First-principles data

[HSE06] hexagonal La2O2S: magnetic moment per formula unit = 0.00 μB
[GAM] Pt8Ni (space group No. 139): magnetic moment per formula unit = 3.39 μB
[r2SCAN] InAlO (space group No. 166): total magnetic moment = 0.00 μB per formula unit
[HSE06] Sr2IrRuFe2Ge4 (space group No. 21) (remark: doubtful: the cells may be in different spin or electronic states, so their differences needn't come from the stated change; another spin order may be lower): magnetic moment = 6.08 μB per formula unit
[r2SCAN] MnCo2Fe9 (space group No. 123) (remark: doubtful: it relaxed to a cell whose proportions differ from the given one's by over 8%; another spin order may be lower): magnetic moment per formula unit = 32.26 μB
[r2SCAN+U+rVV10] wolframite-type MnMoO4: magnetic moment per formula unit = 0.00 μB
[PBEsol] hausmannite (Mn3O4) (remark: not the ground state): magnetic moment per formula unit = 12.85 μB
[r2SCAN] Rh2Pt (space group Immm): total spin moment = 0.00 μB per formula unit
[LDA] Pt4CoCu5 (space group No. 12) (remark: another spin order may be lower): net moment per formula unit = 2.54 μB
[PBEsol] CsCl-type CoFe: net moment per formula unit = 4.50 μB
[r2SCAN] RuRh2 (space group R-3m): total magnetic moment = 0.00 μB/formula unit
[r2SCAN] Ag3Fe5O9 (space group No. 8): total spin moment = 5.00 μB per formula unit